DFT results

r2SCAN predicts that Nb3Ir2In3 (P-62m, hexagonal) has a Nb 4d partial density of states at the Fermi level per eV per Nb atom of 0.89, an Ir 5d partial density of states at the Fermi level per eV per Ir atom of 0.35, an In 5s partial density of states at the Fermi level per eV per In atom of 0.037 and an In 5p partial density of states at the Fermi level per eV per In atom of 0.20.
r2SCAN+rVV10 predicts that stibioclaudetite (SbAsO3) has an electric field gradient (EFG) Vzz at antimony nuclei of -38.5 ×10²¹ V/m², a ηQ(Sb) of 0.23, a magnitude of e²qQ/h at the Sb site of 505 MHz, a max. NQR freq. (Sb) of 150 MHz, an electric field gradient (EFG) Vzz at arsenic nuclei of -27.7 ×10²¹ V/m² and a ηQ(As) of 0.09.
r2SCAN gives SrCo2O3 (Cmmm) (+1.12% shear strain between [001] and [010]) a mean NN distance of 1.982 Å, a minimum first-shell coordination distance d_min of Sr of 2.625 Å and a maximum distance from Sr to its first-shell neighbors of 2.671 Å.
r2SCAN+U gives Zn3V9O16 (C2) a K0 of 190 GPa.
r2SCAN+U+rVV10 gives RbNiRuBr6 (P312, trigonal) a hull distance of 59 meV per atom and a crystal density of 4.27 g cm⁻³.
r2SCAN+U+rVV10 predicts that MoF5 (C2/m, monoclinic) has an enthalpy of formation of -2.6 eV/atom. Measurements on MoF5 (C2/m) find a formation enthalpy of -1385 kJ/mol, or -2.392 eV/atom.
r2SCAN gives Cu2ZnSnSe2S2 (Fmm2) an average vibrational frequency of the copper atoms of 116 1/cm, an average vibrational frequency of the zinc atoms of 140 1/cm, an average vibrational frequency of the tin atoms of 139 1/cm, an average vibrational frequency of the selenium atoms of 158 1/cm and an average vibrational frequency of the sulfur atoms of 262 1/cm.
HSE06 with spin–orbit coupling gives free carriers (electrons) in RbCu3S2 (C2/m, monoclinic) a largest ratio of power factor to scattering time at room temperature of 2.2 ×10¹⁰ W/(m K² s), a largest ratio of power factor to scattering time at 600 K of 7.2 ×10¹⁰ W/(m K² s) and a largest ratio of power factor to scattering time at 900 K of 18 ×10¹⁰ W/(m K² s).
r2SCAN gives chalcopyrite ZnGeP2 (remark: signs depend on the cell's orientation) a r63 Pockels coefficient of -2.61 pm/V and a r41 Pockels coefficient of -2.59 pm/V.
r2SCAN shifted to the HSE06 gap gives SrCa3Si2 (Pmc2_1, orthorhombic) a real part of the refractive index for E ∥ a at 589 nm of 4.11, a refractive index along the b axis at 589 nm of 5.04 and a RI at 589 nm (along c) of 4.69.
HSE06 gives BaSr2V2O8 (R-3m, rhombohedral) (remark: without LO-TO splitting) a highest Γ-point phonon frequency of 897 1/cm.
r2SCAN predicts that Sn on In's site next to Ti on In's site in bixbyite In2O3 (Ia-3) has a complex binding energy for Sn_{In}^{+1} + Ti_{In}^{+1} ⇌ (Sn_{In}-Ti_{In})^{+2} (isolated defects minus complex) of -0.34 eV.
HSE06 gives MgBeSn2P2As2 (P1, triclinic) ((001) biaxial strain, ε = +3%) (remark: without LO-TO splitting) a highest Γ-point phonon frequency of 496 1/cm.
TPSS predicts that Ru3OsTe4Se4 (C2/m, monoclinic) (remark: doubtful: it includes the strain energy of another functional's geometry) has an enthalpy of formation of -0.2 eV/atom.
r2SCAN gives HfF4 (P4_2/m, tetragonal) an enthalpy of formation of -4.1 eV/atom. Measurements on HfF4 (C2/c) find a formation enthalpy of -1929 kJ/mol.
PBEsol predicts that Cd2Sc3InO8 (R-3m, rhombohedral) ((0001) biaxial strain, ε = -2.4%) has an average volume per atom of 13 Å³ per atom.